Li2TaNbO6 (No. 146) was studied in r²SCAN, where its strongest Raman line equals 609 cm-1, its strongest Raman line percent of area equals 22, its strongest Raman line efficiency equals 860 ×10⁻⁹ per cm per sr, its total Raman efficiency equals 3900 ×10⁻⁹ per cm per sr and its mean electronic permittivity equals 4.79.
Within HSE, Mg2LiAlSe4 (No. 8) is found to have a calculated band gap of 2.87 eV.
Sr3CrN3 (No. 176) was studied in r²SCAN, where its electrons outside the atoms per formula unit equals 0.32.
Within r²SCAN, Ba3Mg7In2 (No. 10) is found to have a colour CIELAB (L*) of 81, a colour CIELAB (a*) of -1, a colour CIELAB (b*) of 4 and a colour CIELAB (C*) of 4.
BaSn2Te3 (No. 26) was studied in r2SCAN+rVV10, where its electron mass (along a) equals 0.16 m_e, its electron mass (along c) equals 0.30 m_e and its electron mass (along b) equals 0.84 m_e.
Within r²SCAN, Co4NiIr5 (No. 13) is found to have a net moment of 0.86 μB per atom.
Within r2SCAN with HSE06 band edges, the Si(110)–TiSi interface, with segregated La (remark: this method failed its lab check) is found to have an electron barrier of 0.40 eV and a hole barrier of 0.72 eV.
CeNiBC (No. 129) was studied in r²SCAN (remark: the magnetic order is undecided), where its largest atomic moment equals 0.27 μB, its magnetisation equals 0.09 T, its size of the spin polarisation at Fermi level equals 52 % and its lead of parallel spins over the best other order equals 2 meV per magnetic atom.
Valence-band holes in Ag3NbS4 (No. 215) was studied in r2SCAN + SOC, where its highest power factor over relaxation time (300 K) equals 16 ×10¹⁰ W/(m K² s), its highest power factor over relaxation time (600 K) equals 40 ×10¹⁰ W/(m K² s) and its highest power factor over relaxation time (900 K) equals 58 ×10¹⁰ W/(m K² s).
Within r2SCAN+U, SrNiF6 (No. 166) is found to have a bulk over shear modulus of 2.26, a longitudinal sound speed of 4.87 km/s, a transverse sound speed of 2.57 km/s, a mean sound speed of 2.87 km/s, a Debye temperature of 373 K and a minimum lattice thermal conductivity of 1.1 W/(m K).
Within r2SCAN+rVV10, CaAg2Bi2 (No. 129) is found to have an energy of formation of -0.26 eV per atom.
Li2CuVS4 (No. 121) was studied in r²SCAN, where its lattice thermal conductivity along a at 300 K by the Boltzmann equation in r2SCAN equals 5.60 W/(m K), its lattice thermal conductivity along b at 300 K by the Boltzmann equation in r2SCAN equals 5.60 W/(m K), its lattice thermal conductivity along c at 300 K by the Boltzmann equation in r2SCAN equals 3.33 W/(m K), its free path beyond which half of the heat is carried at 300 K by the Boltzmann equation in r2SCAN equals 58.5 nm, its mean lattice thermal conductivity with one isotope of each element at 300 K by the Boltzmann equation in r2SCAN equals 4.88 W/(m K) and its share of the heat-carrying phonons' scattering that is by four-phonon collisions at 300 K by the Boltzmann equation in r2SCAN equals 18.9 %.
Within r²SCAN, Ag5Au2Ga2 (No. 12) is found to have a colour CIELAB (L*) of 90, a colour CIELAB (a*) of -2, a colour CIELAB (b*) of 10 and a colour CIELAB (C*) of 11.
Within mTASK, Au2ZnGeS4 (Pmn21) is found to have a calculated smallest direct gap of 2.128 eV.
Conduction-band electrons in chalcopyrite MgSiAs2 (No. 122) was studied in HSE06 + SOC, where its highest power factor over relaxation time (with a coefficient of at least 100 microvolt per K, 300 K) equals 2.4 ×10¹⁰ W/(m K² s), its highest power factor over relaxation time (with a coefficient of at least 100 microvolt per K, 600 K) equals 19 ×10¹⁰ W/(m K² s) and its highest power factor over relaxation time (with a coefficient of at least 100 microvolt per K, 900 K) equals 50 ×10¹⁰ W/(m K² s).
Within r2SCAN with HSE06 band edges, the point defect C_{Al} in hexagonal Al4SiC4 (site 2a at 0 0 0, in the growth that favours it most) (remark: further charges may be stable) is found to have a formation energy with Fermi level in mid gap of 2.78 eV.
K3Ra2AmO6 (No. 12) was studied in r²SCAN, where its volume equals 20.0 Å³ per atom.
Fddd TiSi2(001) on Fm-3m LaH2(111) was studied in r2SCAN+rVV10, where its work of separation equals 1.88 J/m², its shortest distance across equals 1.94 Å and its contact potential equals 1.23 eV.
Pb3(SeO3)2I2 (No. 15) was studied in r²SCAN, where its electronic permittivity equals 4.87, its ionic permittivity equals 19.2, its refractive index equals 2.21, its birefringence equals 0.241, its reflectance below the gap equals 0.142 and its electronic polarisability equals 38.4 Å³ per formula unit.
Within r²SCAN, LiInNb3Cl9 (P-1) is found to have a quadrupole coupling size (In) of 55.1 MHz and a highest NQR line (In) of 9.07 MHz.
RbK2SbF6 (No. 146) was studied in r²SCAN, where its volume equals 19.3 Å³ per atom.
monoclinic fergusonite LuNbO4 was studied in r²SCAN, where its rms displacement at 298 K (Lu, a) equals 0.066 Å, its rms displacement at 298 K (Lu, b) equals 0.065 Å, its rms displacement at 298 K (Lu, c) equals 0.067 Å, its rms displacement at 298 K (Nb, a) equals 0.061 Å, its rms displacement at 298 K (Nb, b) equals 0.068 Å and its rms displacement at 298 K (Nb, c) equals 0.058 Å.
Mg2ZnBi2 (No. 156) was studied in r2SCAN+rVV10, where its elastic constant (C11) equals 75.9 GPa, its elastic constant (C12) equals 38.2 GPa, its elastic constant (C13) equals 23.5 GPa, its elastic constant (C33) equals 77.4 GPa, its elastic constant (C44) equals 11.2 GPa and its elastic constant (C14) equals -0.5 GPa.
Within r²SCAN, LaAuIn2 (No. 139) is found to have a shear modulus of 22.4 GPa, a Young's modulus of 59.9 GPa, a Poisson ratio of 0.34, a density of 9.18 g/cm³, a hydrostatic bulk modulus of 62.7 GPa and a universal anisotropy index of 0.02.
Sr2Fe2OSe2F2 (No. 139) was studied in r²SCAN, where its Neel temperature equals 111 K, its mean field temperature equals 297 K, its Curie Weiss temperature equals -114 K, its magnon bandwidth equals 52 meV and its fastest magnon speed equals 15 km/s.
Within HSE06 + SOC, valence-band holes in Ge5TeSe4 (No. 12) is found to have a highest power factor over relaxation time (with a coefficient of at least 100 microvolt per K, 300 K) of 4.4 ×10¹⁰ W/(m K² s) and a highest power factor over relaxation time (with a coefficient of at least 100 microvolt per K, 600 K) of 29 ×10¹⁰ W/(m K² s).
Within r2SCAN+rVV10 with HSE06 band edges, Te on Mo's site in In2MoO4(TeO3)2 (P21/c) (remark: further charges may be stable) is found to have a zero phonon line (hole capture at charge -2) of 2.25 eV, a classical barrier to nonradiative capture (hole capture at charge -2) of 0.23 eV and an emission width at 300 K (hole capture at charge -2) of 0.62 eV.
Within SevenNet-l3i5 (machine-learned potential), Mg2Pd2Ga3 (C2/m) (remark: without LO-TO splitting) is found to have a top optical phonon of 217 cm⁻¹.
Within vdW-DF2, AuAlTe2 (No. 122) (remark: without LO-TO splitting) is found to have a top optical phonon of 271 cm⁻¹.
Within r2SCAN+rVV10, Fr2CaBr4 (No. 139) is found to have a hole mass (in the ab plane) of 9.7 m_e and a hole mass (along c) of 4.8 m_e.
Mg2MnAu8 (C2/m) was studied in r²SCAN, where its plasma frequency equals 5.91 eV, its rms Fermi velocity equals 9.22 ×10⁵ m/s, its resistivity times mean free path equals 13.9 ×10⁻¹⁶ Ω m², its lowest plasma frequency equals 5.49 eV, its highest plasma frequency equals 6.14 eV and its resistivity times mean free path along best axis equals 13.2 ×10⁻¹⁶ Ω m².
A chemically disordered alloy of (NbxMo1−x)2O5 (x = 0.625) (No. 15) was studied in r²SCAN, where its mean sizes of spin moments in atomic spheres (Mo) equals 0.45 μB.